Compound; Symmetry; System; Functional; Remark; Result
BiOCl(001) [P4/nmm] on Ca2ZnN2(001) [I4/mmm]; -; -; r2SCAN+rVV10 with HSE06 band edges; -; "valence band offset E_v(BiOCl) − E_v(Ca2ZnN2) -3.44 eV; conduction band offset E_c(BiOCl) − E_c(Ca2ZnN2) -1.67 eV"
2D heterostructure GeS/MoS2; -; -; HSE06 with r2SCAN's spin-orbit shift; -; "computed bandgap of MoS2 2.074 eV; computed bandgap of GeS 2.380 eV"
Ca3Pd4Sn7; C2/m, no. 12; -; r2SCAN; -; "average partial charge on calcium by Bader partitioning 1.41 e; average partial charge on palladium by Bader partitioning -0.98 e; average partial charge on tin by Bader partitioning -0.04 e"
Zr2VRh3; Immm, no. 71; -; PET-OMat-S (machine-learned potential); -; mean atomic volume 17.0 Å³ per atom
TaZn2Al; P4/mmm, no. 123; -; r2SCAN; -; "reflectance (λ = 450 nm) 50 %; reflectance (λ = 550 nm) 48 %; reflectance (λ = 633 nm) 46 %; reflectance (λ = 650 nm) 45 %"
Zn8Se7S; F-43m, no. 216; Se antisite on the Zn site, lattice site 16e (0.62, 0.62, 0.62), growth environment where the defect forms most readily; r2SCAN with HSE06 band edges; further charges may be stable; midgap formation energy 1.67 eV
Ni0.25Mn0.75TiO3; R-3; random alloy; r2SCAN+U; -; mean atomic volume 10.7 Å³ per atom
Pb0.933Cd0.067S; Fm-3m, no. 225; randomly mixed alloy; r2SCAN+rVV10; -; "mean separation between nearest-neighbor lead and sulfur atoms 2.97 Å; mean separation between nearest-neighbor cadmium and sulfur atoms 2.80 Å"
pyrite-type ruthenium diselenide; -; electron carriers; r2SCAN with spin–orbit coupling; The undoped crystal's own electrons and holes change the coefficient by 10 μV/K or more up to 10¹⁸ per cm³ at 600 K and up to 10¹⁹ at 900 K, and the second set's often at heavier doping and lower temperature too. Those values hang on the gap, and on giving electrons and holes the same relaxation time. r2SCAN usually makes a gap too narrow. HSE06 gives these bands a gap of 1.24 eV; "thermoelectric power at 300 K and a carrier density of 1e+18 cm⁻³ -348 μV K⁻¹; thermoelectric power at 300 K and a carrier density of 1e+19 cm⁻³ -164 μV K⁻¹; thermoelectric power at 300 K and a carrier density of 1e+20 cm⁻³ -48 μV K⁻¹"
TaSiSe; P4/nmm, no. 129; -; r2SCAN+rVV10; -; "Ta 5d PDOS at E_F (states/eV/Ta atom) 0.83; Si 3p PDOS at E_F (states/eV/Si atom) 0.065; Se 4p PDOS at E_F (states/eV/Se atom) 0.11"
La2Mn2O3Se2; I4/mmm, no. 139; neutral O vacancy, 2a position, fractional coordinates 0, 0, 0, oxygen-rich environment; r2SCAN; -; "unrelaxed defect formation energy 5.06 eV; change in total magnetic moment 0.0 μ_B"
LaYP2; P4/mmm, no. 123; -; PBEsol; -; mean atomic volume 24.4 Å³ per atom